Computed values

We ran SevenNet-0 (machine-learned potential) on trigonal TlAlPAs [P3m1] and found that its unit-cell volume is 314.9 Å³ and its number of formula units Z is 3. We ran r2SCAN on hexagonal LuZnSn [P6<sub>3</sub>mc] and found that its volume of the unit cell is 127.0 Å³ and its number of atoms in the cell is 6. When tetragonal LuTiSi [P4/nmm] is calculated with r2SCAN, the volume of the conventional unit cell is 116.6 Å³ and the number of atoms in the cell is 6. When Ta3Ru2CN4 [P3m1] is calculated with HSE06, the unit cell volume is 107.3 Å³ and the number of formula units Z is 1. When hexagonal Mg<sub>2</sub>CoAl<sub>3</sub> [P6<sub>3</sub>/mmc] is calculated with PBEsol, the unit cell volume (Z = 2) is 191.7 Å³ and the volume per atom is 15.97 Å³. We ran r2SCAN0 on Ag2In2SeSTe2 [C2] and found that its volume of the unit cell is 475.0 Å³ and its number of formula units Z is 2. When Rb2Ge2SbBi [Cm] is calculated with r2SCAN, the unit-cell volume (Z = 2) is 423.2 Å³ and the volume per atom is 35.26 Å³. We ran r2SCAN+rVV10 on Tl2Zr3Te6 [C2/m] and found that its volume of the unit cell is 709.3 Å³ and its number of atoms in the cell is 22. When SrCrCoPdP3 [P4mm] is calculated with r2SCAN, the unit cell volume is 128.9 Å³ and the number of formula units Z is 1. When orthorhombic CdBrCl [Pnma] is calculated with r2SCAN, the volume of the conventional unit cell is 339.7 Å³, the number of atoms in the cell is 12 and the volume per atom is 28.31 Å³. When HgPbSe [P4/nmm] is calculated with WC, the volume of the conventional unit cell is 164.2 Å³, the number of formula units Z is 2 and the volume per atom is 27.37 Å³. We ran r2SCAN on trigonal RbInW<sub>2</sub>O<sub>8</sub> [P-3m1] and found that its unit cell volume is 226.7 Å³, its number of atoms in the cell is 12 and its volume per atom is 18.89 Å³. When triclinic Zn<sub>3</sub>Fe<sub>9</sub>(PO<sub>4</sub>)<sub>8</sub> [P-1] is calculated with r2SCAN+U, the unit cell volume (52 atoms) is 600.6 Å³. We ran r2SCAN on cubic LiTaIrIn [F-43m] and found that its unit cell volume (16 atoms) is 252.2 Å³. We ran PET-OMat-S (machine-learned potential) on trigonal AlTaC<sub>2</sub> [P3m1] and found that its volume of the unit cell is 96.92 Å³ and its number of formula units Z is 2. When trigonal Pb<sub>3</sub>SnO<sub>8</sub> [P3<sub>2</sub>21] is calculated with r2SCAN, the conventional cell volume (36 atoms) is 591.5 Å³ and the volume per atom is 16.43 Å³.